r2SCAN with HSE06 band edges predicts that Co in an interstitial position in ceria (CeO2) (remark: further charges may be stable) has a transition level above valence band (+4/+3) of 0.59 eV, a transition level below conduction band (+4/+3) of 2.92 eV, a transition level above valence band (+3/+2) of 0.74 eV and a transition level below conduction band (+3/+2) of 2.77 eV.
r2SCAN+U and HSE06 predicts that Ca2MnO3 [P-3m1] has an electronic permittivity of 3.68, an ionic permittivity of 13.6, a refractive index of 1.92, a birefringence of 0.019, a reflectance below the gap of 0.099 and an electronic polarisability of 8.62 Å³ per formula unit.
DFT-r2SCAN predicts that amorphous W51Y20P17Al12 (remark: a learned potential made the glass; the alloy has partly unmixed) has a harmonic heat capacity (100 K) of 0.129 J/(g K), a harmonic heat capacity (150 K) of 0.161 J/(g K), a harmonic heat capacity (200 K) of 0.178 J/(g K), a harmonic heat capacity (250 K) of 0.187 J/(g K), a harmonic heat capacity (300 K) of 0.193 J/(g K) and a harmonic heat capacity (400 K) of 0.199 J/(g K).
DFT-r2SCAN gives Ir5Al6 [Immm] a volume of 14.3 Å³/atom.
DFT-r2SCAN gives Ba4Hg3Tl [I4/mmm] a wavelength (dip in reflectance) of 390 nm and a reflectance (dip in reflectance) of 49 %.
MS0 gives ordered PbHg0.5Zn1.5Te3 [P3m1] a hole mass (harmonic mean over directions) of 0.213 m_e.
HISS predicts that C4H6Cl10Ge4 [P-1] (-0.5% uniaxial strain along [010]) has a calculated band gap of 5.96 eV.
DFT-r2SCAN predicts that Hf2Cu3Ga [Fmmm] has a plasma frequency of 4.69 eV, a rms Fermi velocity of 4.33 ×10⁵ m/s, a resistivity times mean free path of 10.2 ×10⁻¹⁶ Ω m², a lowest plasma frequency of 3.59 eV, a highest plasma frequency of 6.19 eV and a resistivity times mean free path along best axis of 5.84 ×10⁻¹⁶ Ω m².
DFT-r2SCAN predicts that Mg2B24C [P-4n2] has a highest phonon frequency of 1129 cm-1, a mean phonon frequency of 686 cm-1, a Debye temperature of the mean phonon frequency of 1317 K, a widest phonon gap of 72 cm-1, a zero point energy of 127.6 meV/atom and an isochoric specific heat at 298 K of 0.954 J/(g K).
r2SCAN+rVV10 gives BeCdSn2As4 [I-4] (at 300 K) a frequency below which heat is carried (50%) of 39 cm-1 and a frequency below which heat is carried (90%) of 85 cm-1.
DFT-HSE06 predicts that ordered AgSn0.5Ge0.5Br3 [R3] (-1.5% uniaxial strain along [0001]) has a mean transverse strain of 0.291 %.
r2SCAN+rVV10 shifted to the HSE06 gap gives LaZnInTe3 [Cmcm] a refractive index at long wavelengths of 3.12, an electronic permittivity of 9.75, a refractive index at 589 nm of 3.73, a birefringence at long wavelengths of 0.198, a birefringence at 589 nm of 0.521 and an onset of direct absorption at 1 per μm of 1.66 eV.
DFT-r2SCAN gives BiNiTe [Pmn2_1] an electrons per atom (filled shells, Bi 6s) of 1.9, a band centre from the Fermi level (filled shells, Bi 6s) of -11.17 eV, an electrons per atom (filled shells, Bi 6p) of 3.1, a band centre from the Fermi level (filled shells, Bi 6p) of -3.27 eV, an electrons per atom (filled shells, Ni 3d) of 8.9 and a band centre from the Fermi level (filled shells, Ni 3d) of -2.13 eV.
r2SCAN+rVV10 predicts that CuIn5Se8 [P-42m] has a vibrational free energy (50 K) of 24 meV/atom, a vibrational free energy (100 K) of 17 meV/atom, a vibrational free energy (200 K) of -8 meV/atom, a vibrational free energy (298 K) of -45 meV/atom, a vibrational free energy (600 K) of -202 meV/atom and a vibrational free energy (1000 K) of -469 meV/atom.
r2SCAN+rVV10 gives AuClF [P-1] a nearest neighbours (Au–F) of 1.94 Å and a nearest neighbours (Au–Cl) of 2.28 Å.
r2SCAN+rVV10 with HSE06 band edges gives substitutional vanadium on the Ti site in TiSnO3 [P2_1/m] (in the growth that favours it most) (remark: further charges may be stable) a formation energy with Fermi level at valence band top (charge -1) of 2.13 eV, a formation energy with Fermi level at valence band top (charge -2) of 4.77 eV and a formation energy with Fermi level at valence band top (charge -3) of 7.37 eV.